First-principles data

Q: What does r2SCAN give for recoil-free γ-ray resonance absorption by antimony-121 in Sc$_{4}$SbN$_{3}$ (space group P6$_{3}$/mmc)?
A: The Sb IS vs. InSb is -0.26 mm/s, the antimony nuclear quadrupole coupling e²Qq is 11.81 mm/s, the zz component of the Sb electric-field-gradient tensor in its principal axis system is -26.9 ×10²¹ V/m² and the η$_{Q}$(Sb) is 0.00.

Task: estimate the r2SCAN result for Ba$_{2}$MgIn$_{3}$ (space group Cm).
Answer: elastic tensor component C$_{46}$ 5.5 GPa